{"compound": "CdMnS2", "space_group": "Cm", "method": "AM05", "unit cell volume [Å³]": 180.8, "number of formula units Z": 2, "volume per atom [Å³]": 22.60}
{"compound": "O6Si2Zr", "space_group": "C2", "method": "PET-MAD-S 1.6 (machine-learned potential)", "volume of the conventional unit cell [Å³]": 279.9, "number of formula units Z": 2, "volume per atom [Å³]": 15.55}
{"compound": "C12H22N4O2", "space_group": "Fdd2", "method": "r²SCAN+rVV10", "cell volume (Z = 8) [Å³]": 2669, "volume per atom [Å³]": 8.340}
{"compound": "CsRb2MgBr5", "space_group": "Immm", "method": "PBEsol", "conventional cell volume [Å³]": 648.9, "number of atoms in the cell": 18, "volume per atom [Å³]": 36.05}
{"compound": "HfSi4Ti", "space_group": "F222", "method": "optB88-vdW", "unit cell volume [Å³]": 371.4, "number of formula units Z": 4, "volume per atom [Å³]": 15.47}
{"compound": "C16H10Fe4O12S4", "space_group": "P-1", "method": "r²SCAN+rVV10", "cell volume (46 atoms) [Å³]": 617.8}
{"compound": "Ga3Rb", "space_group": "I-4m2", "method": "PBE", "unit cell volume (24 atoms) [Å³]": 630.3}
{"compound": "Cl5In2Sc", "space_group": "Pnma", "method": "r²SCAN+rVV10", "unit cell volume (Z = 4) [Å³]": 873.6}
{"compound": "CsInSi7Te12", "space_group": "P1", "method": "HSE06", "volume of the conventional unit cell (Z = 1) [Å³]": 1001}
{"compound": "NiRuY4", "space_group": "I422", "method": "r²SCAN", "unit cell volume (12 atoms) [Å³]": 289.8}
{"compound": "Ga3Ge2RuY3", "space_group": "P-62m", "method": "HSE06", "volume of the conventional unit cell [Å³]": 177.1, "number of atoms in the cell": 9}
{"compound": "CaCu6LaY", "space_group": "P6/mmm", "method": "PBEsol+U", "unit cell volume [Å³]": 336.0, "number of formula units Z": 2}
{"compound": "SbCuS2", "space_group": "P3m1", "method": "PET-MAD-S 1.6 (machine-learned potential)", "unit-cell volume [Å³]": 82.08, "number of formula units Z": 1, "volume per atom [Å³]": 20.52}
{"compound": "Al3As3BSb", "space_group": "P3m1", "method": "r²SCAN", "cell volume (8 atoms) [Å³]": 177.8}
{"compound": "HfN", "space_group": "P6_3/mmc", "method": "PBEsol", "unit cell volume [Å³]": 47.10, "number of formula units Z": 2}
{"compound": "As2Pd2Sr", "space_group": "I4/mmm", "method": "r²SCAN", "cell volume [Å³]": 198.9, "number of formula units Z": 2}
{"compound": "AlIn3NSb3", "space_group": "R3m", "method": "TPSS", "unit cell volume (hexagonal axes) [Å³]": 668.0, "number of atoms in the cell": 24, "volume per atom [Å³]": 27.83}
{"compound": "MoO8RuTiW", "space_group": "Pm", "method": "PBEsol", "unit-cell volume (Z = 1) [Å³]": 128.8}
{"compound": "In3Se8Tl5", "space_group": "P-42m", "method": "r²SCAN+rVV10", "unit cell volume (16 atoms) [Å³]": 447.5, "volume per atom [Å³]": 27.97}
{"compound": "LiSbO2", "space_group": "C2/c", "method": "r²SCAN", "volume of the unit cell [Å³]": 256.8, "number of formula units Z": 4}
{"compound": "NbSi4Ti", "space_group": "Amm2", "method": "MACE-MPA-0 (machine-learned potential)", "unit cell volume (12 atoms) [Å³]": 175.3}
{"compound": "NiPTi", "space_group": "Pnma", "method": "PBEsol", "unit cell volume (12 atoms) [Å³]": 145.2, "volume per atom [Å³]": 12.10}
{"compound": "LaBi3O6", "space_group": "P21", "method": "r²SCAN+rVV10", "volume of the conventional unit cell [Å³]": 331.8, "number of atoms in the cell": 20}
{"compound": "MoFe2B4", "space_group": "Immm", "method": "PBEsol", "cell volume V [Å³]": 113.5, "number of atoms in the cell": 14, "volume per atom [Å³]": 8.104}
{"compound": "Mn5Si3-type Zr5Si3", "space_group": "P63/mcm", "method": "PBE", "cell volume [Å³]": 309.1, "number of atoms in the cell": 16}
{"compound": "BaO6", "space_group": "C2/c", "method": "PBEsol", "volume of the conventional unit cell [Å³]": 412.1, "number of atoms in the cell": 28}
{"compound": "AlPO4", "space_group": "Fd-3m", "method": "r²SCAN", "unit cell volume (48 atoms) [Å³]": 446.9}
{"compound": "C6Cu", "space_group": "P6/mmm", "method": "PBEsol", "conventional cell volume [Å³]": 61.86, "number of formula units Z": 1, "volume per atom [Å³]": 8.838}
{"compound": "AlCFeNi2", "space_group": "P4/mmm", "method": "r²SCAN", "remark": "doubtful", "unit-cell volume [Å³]": 52.97, "number of formula units Z": 1}
{"compound": "tetragonal Ge2O7Y2", "method": "r²SCAN", "cell volume V (Z = 4) [Å³]": 578.2, "volume per atom [Å³]": 13.14}
{"compound": "O6Pb2ScTa", "space_group": "Pmm2", "method": "PET-OMat-S (machine-learned potential)", "conventional cell volume (Z = 1) [Å³]": 141.9, "volume per atom [Å³]": 14.19}
{"compound": "Cr3Pt7", "space_group": "C2/m", "method": "MACE-MPA-0 (machine-learned potential)", "cell volume V [Å³]": 299.6, "number of formula units Z": 2}